First-principles data

ZrTiMoPd (P4mm) | optB88-vdW | unit cell volume 68.94 Å³ | number of formula units Z 1
SrTa2O6 (P-31m) | r2SCAN | unit cell volume (Z = 1) 129.8 Å³ | volume per atom 14.42 Å³
cubic CsPbBr3 (Pm-3m) | r²SCAN-L | volume of the conventional unit cell 207.7 Å³ | number of atoms in the cell 5 | volume per atom 41.53 Å³
NaLa(NH2)4 (Cc) | r2SCAN | volume of the unit cell 587.4 Å³ | number of formula units Z 4
La2ZnO4 (Cmce) | r²SCANh | cell volume V 390.6 Å³ | number of formula units Z 4
CaAg4Zn2Al (R-3m) | r2SCAN | unit cell volume (hexagonal axes, Z = 3) 445.9 Å³ | volume per atom 18.58 Å³
Mg3MnO4 (Pm-3m) | LDA | unit-cell volume 74.53 Å³ | number of atoms in the cell 8
AlGaP2 (P3m1) | GFN1-xTB (tight binding) | unit-cell volume 175.5 Å³ | number of formula units Z 2 | volume per atom 21.94 Å³
Zn2AlVN4 (I-4) | r2SCAN | cell volume V (16 atoms) 178.4 Å³
In2Al4PSb5 (Cm) | PBEsol | volume of the conventional unit cell 705.7 Å³ | number of atoms in the cell 24
ordered MoS1.5Se0.5 (P1) | rev-vdW-DF2 | unit cell volume (6 atoms) 111.1 Å³
Y2GeN2 (P4/nmm) | r²SCAN+rVV10 | unit-cell volume 149.2 Å³ | number of formula units Z 2